Simulation summary

Task: estimate the rev-vdW-DF2 result for MgO in P4/mmm.
Answer: unit-cell volume 32.15 Å³ and number of formula units Z 1

Task: estimate the PET-OMat-S+D3(BJ) (machine-learned potential) result for Mg₂Al₂S₂Se₃ in P-3m1.
Answer: unit-cell volume 195.6 Å³ and number of formula units Z 1

Task: estimate the r²SCAN result for scandium molybdenum oxide (Sc₂MoO₅) in P4/m.
Answer: unit-cell volume 729.6 Å³, number of formula units Z 8 and volume per atom 11.40 Å³

Task: estimate the r²SCAN result for SiO2 in Cc.
Answer: unit-cell volume 361.3 Å³ and number of atoms in the cell 24

Q: What does r²SCAN give for SrIn in I4/mmm?
A: The unit-cell volume is 527.8 Å³ and the number of formula units Z is 8.

Task: estimate the GGA-PBE result for SrSiB2O6 in Cc.
Answer: unit-cell volume (Z = 4) 438.0 Å³

Q: What does PBE+U give for barium iron ruthenium oxide (Ba₂FeRuO₆) in C2/m?
A: The unit-cell volume (40 atoms) is 557.6 Å³.

Task: estimate the r²SCAN result for half-Heusler HfNiPb.
Answer: unit-cell volume 233.9 Å³, number of atoms in the cell 12 and volume per atom 19.49 Å³

Q: What does PET-MAD-S 1.6 (machine-learned potential) give for cadmium mercury sulfide (Cd₃Hg₂S₅) in R3m?
A: The unit-cell volume (hexagonal axes) is 770.6 Å³ and the number of atoms in the cell is 30.

Q: What does PBEsol+D3(BJ) give for cubic antiperovskite Mg₃NSb?
A: The unit-cell volume is 78.21 Å³ and the number of formula units Z is 1.

Q: What does r²SCAN give for NaCmF4 in P3?
A: The unit-cell volume (18 atoms) is 236.2 Å³ and the volume per atom is 13.12 Å³.

Q: What does r²SCAN give for strontium germanide (Sr₅Ge₃) in I4/mcm?
A: The unit-cell volume (32 atoms) is 1052 Å³.

Q: What does GGA-PBEsol give for CsK2Tl2H5 in C2/m?
A: The unit-cell volume (20 atoms) is 428.8 Å³.

Task: estimate the PET-MAD-S 1.6 (machine-learned potential) result for In2Au2Sn in P3m1.
Answer: unit-cell volume 120.9 Å³ and number of atoms in the cell 5

Task: estimate the r2SCAN+D4 result for HgBrCl in Pnma.
Answer: unit-cell volume (Z = 4) 364.1 Å³

Q: What does GGA-PBE give for ZrNbO4 in P4/mmm?
A: The unit-cell volume is 64.72 Å³ and the number of formula units Z is 1.

Q: What does optPBE-vdW give for yttrium zinc antimonide (Y₂ZnSb₄) in P-4m2?
A: The unit-cell volume (7 atoms) is 189.1 Å³ and the volume per atom is 27.01 Å³.

Task: estimate the r2SCAN+D3(BJ) result for orthorhombic Sb2Se3 in Pnma.
Answer: unit-cell volume 554.3 Å³ and number of formula units Z 4

Task: estimate the optB88-vdW result for CdAsSe₃ in R-3.
Answer: unit-cell volume (hexagonal axes, 30 atoms) 777.5 Å³

Q: What does r2SCAN+rVV10 give for Rb₂Ag₂GeS₄ in Fddd?
A: The unit-cell volume is 1857 Å³, the number of atoms in the cell is 72 and the volume per atom is 25.79 Å³.

Q: What does HSE give for AgGa₃SbAsS₂ in Pmc2₁?
A: The unit-cell volume is 382.2 Å³, the number of atoms in the cell is 16 and the volume per atom is 23.89 Å³.

Q: What does r²SCAN give for yttrium bismuth antimonide (Y₄Bi₃Sb) in Pm-3m?
A: The unit-cell volume is 249.2 Å³, the number of formula units Z is 1 and the volume per atom is 31.15 Å³.

Task: estimate the GGA-PBEsol result for full-Heusler CrCo₂Al.
Answer: unit-cell volume 179.0 Å³ and number of atoms in the cell 16

Task: estimate the r2SCAN+U result for MgTi2VO6 in R3.
Answer: unit-cell volume (hexagonal axes, Z = 3) 309.6 Å³ and volume per atom 10.32 Å³